Simulation summary

Q: What does LDA give for aluminum-site tantalum (Ta_Al) (site 5 of 5) in tetragonal Al3Ti (I4/mmm, No. 139) (8.33% Ta doping)?
A: The density of states within about 0.4 eV of the Fermi level is 0.474 states/eV per atom.

Q: What does r²SCAN+rVV10 give for orthorhombic MgNSr (Cmcm, No. 63)?
A: The states at the Fermi level is 0.29 per eV per atom.

Task: estimate the r²SCAN result for monoclinic AlMg2Si (P21/m, No. 11).
Answer: elastic constant (C46) -7.6 GPa

Task: estimate the r²SCAN result for orthorhombic Ca2InSi (Amm2, No. 38).
Answer: plasma frequency 2.60 eV, rms Fermi velocity 5.47 ×10⁵ m/s, resistivity times mean free path 41.2 ×10⁻¹⁶ Ω m², lowest plasma frequency 1.20 eV, highest plasma frequency 4.05 eV and resistivity times mean free path along best axis 17.5 ×10⁻¹⁶ Ω m²

Task: estimate the r²SCAN result for orthorhombic Ga3MnTi4 (Pmm2, No. 25).
Answer: field gradient Vzz (Mn) 1.72 ×10²¹ V/m², field gradient's asymmetry (Mn) 0.19, quadrupole coupling size (Mn) 13.7 MHz and highest NQR line (Mn) 4.08 MHz

Task: estimate the r²SCAN result for monoclinic Be11S12Zn2 (C2, No. 5) (temperature: 300).
Answer: lattice thermal conductivity along c at 300 K by the Boltzmann equation in r2SCAN 4.67 W/(m K)

Q: What does r²SCAN give for orthorhombic As3Ni2Pd4 (Amm2, No. 38)?
A: The unscreened plasma energy of free electrons is 3.97 eV, the least unscreened plasma energy over polarisations is 3.77 eV, the lowest plasmon is 16.79 eV, the plasmonic quality −ε1/ε2 at 633 nm is 0.13, the sunlight absorbed by an opaque piece is 43 % and the daylight through a 10 nm film is 27 %.

Q: What does r²SCAN give for monoclinic Hf4PdPt3 (Pm, No. 6)?
A: The nearest neighbours (Hf–Pt) is 2.73 Å and the nearest neighbours (Hf–Pd) is 2.76 Å.

Q: What does r²SCAN+U+rVV10 give for monoclinic Br9Cs3KV2 (C2/m, No. 12)?
A: The energy above hull is 58 meV/atom and the density is 4.21 g/cm³.

Q: What does r²SCAN give for tetragonal Bi2Ca3O2Sr2 (P-4m2, No. 115)?
A: The volume is 26.2 Å³ per atom.

Task: estimate the r²SCAN+U result for orthorhombic Mg2NiO4 (Imma, No. 74).
Answer: static dielectric constant 9.8

Task: estimate the r²SCAN result for tetragonal AuGa3Sr (I4mm, No. 107).
Answer: plasma frequency 5.90 eV, rms Fermi velocity 9.07 ×10⁵ m/s, resistivity times mean free path 13.2 ×10⁻¹⁶ Ω m², lowest plasma frequency 5.36 eV, highest plasma frequency 6.16 eV and resistivity times mean free path along best axis 11.7 ×10⁻¹⁶ Ω m²

Q: What does r²SCAN give for RhZn3Ga (P213)?
A: The colour CIELAB (L*) is 79, the colour CIELAB (a*) is 1, the colour CIELAB (b*) is -2 and the colour CIELAB (C*) is 3.

Task: estimate the r²SCAN+rVV10 result for hexagonal Rh2SbTe2 (P63/mmc, No. 194).
Answer: unscreened plasma energy of free electrons 4.30 eV, least unscreened plasma energy over polarisations 3.11 eV, lowest plasmon 18.44 eV, plasmonic quality −ε1/ε2 at 633 nm 0.38, sunlight absorbed by an opaque piece 41 % and daylight through a 10 nm film 29 %

Q: What does r²SCAN give for monoclinic MgO32Si16 (P2/m, No. 10)?
A: The highest phonon frequency is 1257 cm-1, the mean phonon frequency is 552 cm-1, the Debye temperature of the mean phonon frequency is 1059 K, the widest phonon gap is 227 cm-1, the zero point energy is 102.7 meV/atom and the isochoric specific heat at 298 K is 0.745 J/(g K).

Q: What does r²SCAN+U give for cubic Co2MgO4 (Fd-3m, No. 227)?
A: The electronic permittivity is 5.20, the ionic permittivity is 3.20, the refractive index is 2.28, the birefringence is 0.000, the reflectance below the gap is 0.152 and the electronic polarisability is 9.21 Å³ per formula unit.

Q: What does r²SCAN+rVV10, with faces that a learned potential relaxed and DFT didn't give for stannite Cu2GeHgS4?
A: The formation energy of a 5 nm particle, from slabs that a learned potential relaxed and DFT didn't is -0.294 eV per atom.

Task: estimate the r²SCAN result for tetragonal AgLi2Sn2 (I41/amd, No. 141).
Answer: states at the Fermi level per eV per atom of its element (Ag 4d) 0.050, states at the Fermi level per eV per atom of its element (Sn 5s) 0.034 and states at the Fermi level per eV per atom of its element (Sn 5p) 0.42

Task: estimate the r²SCAN result for tetragonal AsHf2Ni9 (P4/mmm, No. 123).
Answer: unscreened plasma energy of free electrons 1.94 eV, least unscreened plasma energy over polarisations 1.02 eV, lowest plasmon 17.51 eV, plasmonic quality −ε1/ε2 at 633 nm 0.03, sunlight absorbed by an opaque piece 41 % and daylight through a 10 nm film 18 %

Task: estimate the GGA-PBEsol result for tetragonal GeO8Ti2Zr (P422, No. 89).
Answer: volume 9.9 Å³ per atom

Q: What does r²SCAN give for monoclinic La5N6Sr (C2/m, No. 12)?
A: The reflectance (450 nm) is 21 %, the reflectance (550 nm) is 21 %, the reflectance (633 nm) is 21 % and the reflectance (650 nm) is 21 %.

Task: estimate the r²SCAN result for trigonal KO6SbTe (P312, No. 149).
Answer: field gradient Vzz (K) -1.98 ×10²¹ V/m², field gradient's asymmetry (K) 0.00, quadrupole coupling size (K) 2.89 MHz, highest NQR line (K) 1.44 MHz, field gradient Vzz (Sb) 5.00 ×10²¹ V/m² and field gradient's asymmetry (Sb) 0.00

Task: estimate the HSE result for the (100) facet of orthorhombic Al3As5BGa (Imm2, No. 44) (slab thickness = 7.7 Å) (remark: doubtful: it includes the strain energy of another functional's geometry).
Answer: surface energy 0.73 J/m²

Task: estimate the GGA-PBEsol result for Ca2SiTe4 (I-42m).
Answer: mean electronic relative permittivity 5.662 and long-wavelength refractive index (mean over directions) 2.379

Q: What does r²SCAN give for Zr3Si2 on Si(111)?
A: The interface energy is 0.77 J/m².

Task: estimate the GGA-PBEsol result for a neutral phosphorus vacancy (V_P) in triclinic HMgNa3O8P2 (P-1, No. 2) (supercell of 45 atoms).
Answer: net spin moment of the cell 1 μB and largest spin moment on one atom 0.622 μB

Q: What does HSE give for L10 ZnPt (P4/mmm) (on the lattice of MnPt)?
A: The density of states within about 0.4 eV of the Fermi level is 0.208 states/eV per atom and the highest zone-centre vibration of the computed cell is 165.2 cm⁻¹.

Task: estimate the HSE result for tetragonal CoGdO4Sr (I4mm, No. 107).
Answer: sizes of the largest moments within atomic spheres (Gd) 6.88 μB

Task: estimate the HSE result for Tutton salt K2Mg(SeO4)2·6H2O.
Answer: calculated band gap 6.25 eV

Task: estimate the r²SCAN result for the (110) facet of orthorhombic AlF4Na (Cmcm, No. 63) (slab thickness = 3.5 Å).
Answer: calculated smallest direct gap 7.088 eV

Q: What does r²SCAN with HSE06 band edges give for an aluminum vacancy (V_Al) in monoclinic AlNbO8Sr4 (P21/c, No. 14) (remark: further charges may be stable)?
A: The unpaired electrons (charge +1) is 0.00, the unpaired electrons (charge 0) is 1, the unpaired electrons (charge -1) is 0.00 and the unpaired electrons (charge -3) is 0.00.

Task: estimate the r²SCAN result for W7Cr (R-3m).
Answer: volume 15.4 Å³ per atom